With rSCAN, we obtain for tetragonal Ni2MgO4 (I4_1/a, No. 88) (no spin) (remark: doubtful: it includes the strain energy of another functional's geometry) an energy with respect to the ferromagnetically initialized state of 455.7 meV per Ni atom.

Calculations on Pt5Ni (P4/mmm) (no spin) with DFT (LDA) (remark: doubtful: it includes the strain energy of another functional's geometry) yield an energy with respect to the ferromagnetically initialized state of -3.35 meV per Ni atom.